* GaAl$_2$N$_3$ (Cc, monoclinic), positive charge carriers (holes): HSE06+SOC thermopower at 600 K for a doping level of 1e+18 cm⁻³ 780 μV/K, thermopower at 600 K for a doping level of 1e+19 cm⁻³ 582 μV/K, thermopower at 600 K for a doping level of 1e+20 cm⁻³ 384 μV/K, thermopower at 600 K for a doping level of 1e+21 cm⁻³ 192 μV/K
* ordered SnTe$_{0.75}$Se$_{0.25}$ (Cmmm, orthorhombic), positive charge carriers (holes): r2SCAN+SOC (remark: The undoped crystal's own electrons and holes change the coefficient by 10 μV/K or more up to 10¹⁹ per cm³ at 300 K, up to 10¹⁹ at 600 K and up to 10²⁰ at 900 K, and the second set's often at heavier doping and lower temperature too. Those values, of which some even have their sign reversed, hang on the overlap, and on giving electrons and holes the same relaxation time. r2SCAN can close a real gap. HSE06 gives these bands no gap) thermopower at 600 K for a doping level of 1e+18 cm⁻³ 21 μV/K, thermopower at 600 K for a doping level of 1e+19 cm⁻³ 70 μV/K, thermopower at 600 K for a doping level of 1e+20 cm⁻³ 147 μV/K, thermopower at 600 K for a doping level of 1e+21 cm⁻³ 63 μV/K
* Zr2Al4C5 (R-3m), electrons: r2SCAN+SOC (remark: The undoped crystal's own electrons and holes change the coefficient by 10 μV/K or more up to 10²¹ per cm³ at 300 K, up to 10²¹ at 600 K and up to 10²¹ at 900 K, and the second set's often at heavier doping and lower temperature too. Those values hang on the overlap, and on giving electrons and holes the same relaxation time. r2SCAN can close a real gap. HSE06 gives these bands no gap) thermopower at 600 K for a doping level of 1e+18 cm⁻³ -5 μV/K, thermopower at 600 K for a doping level of 1e+19 cm⁻³ -5 μV/K, thermopower at 600 K for a doping level of 1e+20 cm⁻³ -5 μV/K, thermopower at 600 K for a doping level of 1e+21 cm⁻³ -7 μV/K
* Hf$_2$ZrNi$_4$Sb$_4$ (I-42m, tetragonal), conduction electrons: HSE06+SOC thermopower at 600 K for a doping level of 1e+18 cm⁻³ -637 μV/K, thermopower at 600 K for a doping level of 1e+19 cm⁻³ -442 μV/K, thermopower at 600 K for a doping level of 1e+20 cm⁻³ -250 μV/K, thermopower at 600 K for a doping level of 1e+21 cm⁻³ -95 μV/K
* alpha-LaS$_2$, positive charge carriers (holes): r2SCAN+SOC (remark: The undoped crystal's own electrons and holes change the coefficient by 10 μV/K or more up to 10¹⁸ per cm³ at 900 K, and the second set's often at heavier doping and lower temperature too. Those values hang on the gap, and on giving electrons and holes the same relaxation time. r2SCAN usually makes a gap too narrow. HSE06 gives these bands a gap of 1.33 eV) thermopower at 600 K for a doping level of 1e+18 cm⁻³ 657 μV/K, thermopower at 600 K for a doping level of 1e+19 cm⁻³ 459 μV/K, thermopower at 600 K for a doping level of 1e+20 cm⁻³ 261 μV/K, thermopower at 600 K for a doping level of 1e+21 cm⁻³ 75 μV/K
* SrInF5 (C2/c), electrons: r2SCAN+SOC thermopower at 600 K for a doping level of 1e+18 cm⁻³ -524 μV/K, thermopower at 600 K for a doping level of 1e+19 cm⁻³ -328 μV/K, thermopower at 600 K for a doping level of 1e+20 cm⁻³ -147 μV/K
* InGa5As4 (R3m), holes: r2SCAN+SOC (remark: The undoped crystal's own electrons and holes change the coefficient by 10 μV/K or more up to 10²⁰ per cm³ at 300 K, up to 10²⁰ at 600 K and up to 10²⁰ at 900 K, and the second set's often at heavier doping and lower temperature too. Those values, of which some even have their sign reversed, hang on the overlap, and on giving electrons and holes the same relaxation time. r2SCAN can close a real gap. HSE06 gives these bands no gap) thermopower at 600 K for a doping level of 1e+20 cm⁻³ -6 μV/K
* SrBi$_2$ZrO$_6$ (R3, rhombohedral), positive charge carriers (holes): HSE06+SOC (remark: The holes are so heavy that they may hop rather than move in bands, which the calculation assumes) thermopower at 600 K for a doping level of 1e+18 cm⁻³ 785 μV/K, thermopower at 600 K for a doping level of 1e+19 cm⁻³ 587 μV/K, thermopower at 600 K for a doping level of 1e+20 cm⁻³ 388 μV/K, thermopower at 600 K for a doping level of 1e+21 cm⁻³ 186 μV/K
* AgCu2PS4 (Pmn21), electrons: HSE06+SOC thermopower at 600 K for a doping level of 1e+18 cm⁻³ -530 μV/K, thermopower at 600 K for a doping level of 1e+19 cm⁻³ -344 μV/K, thermopower at 600 K for a doping level of 1e+20 cm⁻³ -211 μV/K, thermopower at 600 K for a doping level of 1e+21 cm⁻³ -106 μV/K
* ordered Ge$_{0.5}$Si$_{0.5}$O$_2$ (P3$_1$21, trigonal), conduction electrons: r2SCAN+SOC thermopower at 600 K for a doping level of 1e+18 cm⁻³ -491 μV/K, thermopower at 600 K for a doping level of 1e+19 cm⁻³ -296 μV/K, thermopower at 600 K for a doping level of 1e+20 cm⁻³ -123 μV/K
* Cd2TeSe (R3m), holes: r2SCAN+SOC (remark: The undoped crystal's own electrons and holes change the coefficient by 10 μV/K or more up to 10¹⁸ per cm³ at 600 K and up to 10¹⁹ at 900 K, and the second set's often at heavier doping and lower temperature too. Those values, of which some even have their sign reversed, hang on the gap, and on giving electrons and holes the same relaxation time. r2SCAN usually makes a gap too narrow. HSE06 gives these bands a gap of 0.77 eV) thermopower at 600 K for a doping level of 1e+18 cm⁻³ 428 μV/K, thermopower at 600 K for a doping level of 1e+19 cm⁻³ 311 μV/K, thermopower at 600 K for a doping level of 1e+20 cm⁻³ 149 μV/K, thermopower at 600 K for a doping level of 1e+21 cm⁻³ 53 μV/K
* perovskite HgTiO$_3$ (R-3c, rhombohedral), conduction electrons: HSE06+SOC thermopower at 600 K for a doping level of 1e+18 cm⁻³ -486 μV/K, thermopower at 600 K for a doping level of 1e+19 cm⁻³ -291 μV/K, thermopower at 600 K for a doping level of 1e+20 cm⁻³ -120 μV/K, thermopower at 600 K for a doping level of 1e+21 cm⁻³ -63 μV/K